First-principles data

Cs2Sc7CCl18 (R-3) by r²SCAN+rVV10 => energy above the convex hull 0.0 meV/atom, atomisation energy per atom 4.64 eV per atom, D(EF) 0.40 per eV per atom, unrenormalized Sommerfeld coefficient γ0 26.3 mJ/(mol K²), crystal density 3.02 g/cm3
Cu3Sn with 6 of 30 Cu atoms replaced by Au and 2 of 10 Sn atoms by Ga by r²SCAN => excess volume relative to the pure elements -7.62 %, enthalpy of formation from the elements -0.0259 eV/atom, decomposition energy (compound minus competing phases) 0.057 eV/atom
Co7CuCa2Sr6O24 (P1) by r²SCAN+U => energy above the convex hull 94 meV/atom, D(EF) 0.22 per eV per atom, unrenormalized Sommerfeld coefficient γ0 20.4 mJ/(mol K²), crystal density 5.47 g/cm3
InAgPdZr (F-43m) by r²SCAN => energy above the convex hull 38 meV/atom, atomisation energy per atom 4.24 eV per atom, D(EF) 0.37 per eV per atom, unrenormalized Sommerfeld coefficient γ0 3.48 mJ/(mol K²), crystal density 9.45 g/cm3
ZnCa4O5 (R-3m) by r²SCAN, harmonic => upper-to-lower edge frequency ratio of the lowest phonon band gap (r2SCAN, 1 if no gap) 1, zero-point energy EZP from r2SCAN phonons 53.9 meV/atom, entropy of lattice vibrations at 298 K at the r2SCAN level 212 J/(mol K)
La6Ge3SeS2 (C2/m) by r²SCAN+rVV10 => energy above the convex hull 32 meV/atom, atomisation energy per atom 5.57 eV per atom, D(EF) 0.19 per eV per atom, unrenormalized Sommerfeld coefficient γ0 5.3 mJ/(mol K²), crystal density 5.75 g/cm3
CuPtCo2O4 (P2/m) by PBEsol+DMFT => γel 11.248 mJ/(mol K²)
AlAu6Ni (P4/mmm) by PBEsol+DMFT => γel 13.464 mJ/(mol K²)
rock salt NbC (Fm-3m) by PBEsol+DMFT => γel 1.762 mJ/(mol K²) [measured: Sommerfeld coefficient = 2.84 mJ/(mol K²) (nearly stoichiometric composition)]
Co4Pt4Ni (I4/mmm) by PBEsol+DMFT => γel 146.43 mJ/(mol K²)
CuYKSe3 (P21/m) by r²SCAN+rVV10 => energy above the convex hull 69 meV/atom, atomisation energy per atom 4.28 eV per atom, D(EF) 0.57 per eV per atom, unrenormalized Sommerfeld coefficient γ0 8.10 mJ/(mol K²), crystal density 4.41 g/cm3
IrLa6O12 (R-3) by r²SCAN => 50 K vibrational entropy 38 J/(mol K), 100 K vibrational entropy 127 J/(mol K), 200 K vibrational entropy 310 J/(mol K), 298 K vibrational entropy 456 J/(mol K), 600 K vibrational entropy 756 J/(mol K), 1000 K vibrational entropy 992 J/(mol K)
AgTi2C (P-3m1) by r²SCAN, harmonic, at constant volume => harmonic heat capacity at 298 K by r2SCAN 81.2 J/(mol K)
Cu6BiO8 (Fm-3m) by r²SCAN+U => energy above the convex hull 64 meV/atom, D(EF) 0.05 per eV per atom, unrenormalized Sommerfeld coefficient γ0 1.6 mJ/(mol K²), crystal density 5.88 g/cm3, formation energy per atom including spin-orbit coupling -0.793 eV per atom
BaMn2Sn2 (I4/mmm) by r²SCAN => CV,m at 50 K 56.0 J/(mol K), CV,m at 100 K 96.5 J/(mol K), CV,m at 200 K 116.5 J/(mol K), CV,m at 298 K 121.0 J/(mol K), CV,m at 600 K 123.5 J/(mol K), CV,m at 1000 K 124.5 J/(mol K)
a-Cu0.44Zr0.29Ni0.16B0.11 by r²SCAN (remark: a learned potential made the glass) => total DOS at the Fermi level 0.57 per eV per atom, γ_bare 1.7 ×10⁻⁴ k_B/K per atom
La3RhAg2In3 (P-62m) by r²SCAN => energy above the convex hull 39 meV/atom, atomisation energy per atom 3.95 eV per atom, D(EF) 0.83 per eV per atom, unrenormalized Sommerfeld coefficient γ0 17.55 mJ/(mol K²), crystal density 7.93 g/cm3
Nb2La3P2N4 (I4/mmm) by r²SCAN => energy above the convex hull 81 meV/atom, atomisation energy per atom 6.08 eV per atom, D(EF) 0.20 per eV per atom, unrenormalized Sommerfeld coefficient γ0 5.2 mJ/(mol K²), crystal density 6.25 g/cm3
Zn2Pt3Mn (P4/mmm) by r²SCAN => energy above the convex hull 2 meV/atom, atomisation energy per atom 4.54 eV per atom, D(EF) 0.23 per eV per atom, unrenormalized Sommerfeld coefficient γ0 3.30 mJ/(mol K²), crystal density 14.88 g/cm3, formation energy per atom including spin-orbit coupling -0.644 eV per atom
BiGa (P4/nmm) by r²SCAN+rVV10 => energy above the convex hull 74 meV/atom, atomisation energy per atom 2.72 eV per atom, D(EF) 0.36 per eV per atom, unrenormalized Sommerfeld coefficient γ0 1.70 mJ/(mol K²), crystal density 8.61 g/cm3, formation energy per atom including spin-orbit coupling 0.084 eV per atom
Au3PtSr3 (C2/m) by r²SCAN => energy above the convex hull 32 meV/atom, atomisation energy per atom 3.86 eV per atom, D(EF) 0.37 per eV per atom, unrenormalized Sommerfeld coefficient γ0 6.09 mJ/(mol K²), crystal density 9.04 g/cm3, formation energy per atom including spin-orbit coupling -0.794 eV per atom
Ni2Zr (Fd-3m) by PBEsol+DMFT => γel 8.628 mJ/(mol K²)
FeLaMg2Ba (P4/mmm), +2% biaxial strain in the (001) plane, other dimensions held by PBEsol+DMFT => γel 13.380 mJ/(mol K²)
PtCuAgO4 (C2/m) by r²SCAN => energy above the convex hull 12 meV/atom, atomisation energy per atom 3.95 eV per atom, D(EF) 0.17 per eV per atom, unrenormalized Sommerfeld coefficient γ0 2.87 mJ/(mol K²), crystal density 8.50 g/cm3, formation energy per atom including spin-orbit coupling -0.560 eV per atom
ordered Ta0.5Nb0.5W0.5Mo0.5 (I4/mmm), -1.5% biaxial strain in the (001) plane by PBEsol+DMFT => γel 2.860 mJ/(mol K²)
Al2Au4CuSc (R-3m) by r²SCAN => energy above the convex hull 85 meV/atom, atomisation energy per atom 4.06 eV per atom, D(EF) 0.37 per eV per atom, unrenormalized Sommerfeld coefficient γ0 6.96 mJ/(mol K²), crystal density 11.82 g/cm3, formation energy per atom including spin-orbit coupling -0.477 eV per atom
Co3W (Pm-3n) by PBEsol+DMFT => γel 42.44 mJ/(mol K²)
BeY6Br10 (P-1) by r²SCAN+rVV10 => energy above the convex hull 11 meV/atom, atomisation energy per atom 4.36 eV per atom, D(EF) 0.42 per eV per atom, unrenormalized Sommerfeld coefficient γ0 17.0 mJ/(mol K²), crystal density 4.44 g/cm3
CuPN2 (I-42d) by PET-OMAD-S (machine-learned potential) => lowest Γ-point phonon frequency excluding acoustic modes (imaginary reported as negative) 111.5 1/cm, linear CTE α_avg (300 K) 7.069 ppm/K, heat-capacity-weighted average of the mode Grüneisen parameters at 300 K 1.603, constant-pressure heat capacity (Cp) at 300 K 66.16 J/(mol K), entropy S at T = 298.15 K 65.40 J/(mol K)
WAl31O48 (R3), element: W by a learned potential, harmonic, at constant volume, on a structure that the potential relaxed and DFT didn't => harmonic vibrational heat capacity at T = 298 K using a machine-learning force field (MLFF) 1248 J/(mol K)
ordered Ba0.5Sr0.5AgAs (P-3m1) by PET-OMAD-S (machine-learned potential) => entropy S at T = 298.15 K 131.16 J/(mol K)
Sn3Y8AsTe4 (R-3m) by r²SCAN+rVV10 => energy above the convex hull 11 meV/atom, atomisation energy per atom 5.05 eV per atom, D(EF) 0.20 per eV per atom, unrenormalized Sommerfeld coefficient γ0 7.5 mJ/(mol K²), crystal density 5.90 g/cm3, formation energy per atom including spin-orbit coupling -1.409 eV per atom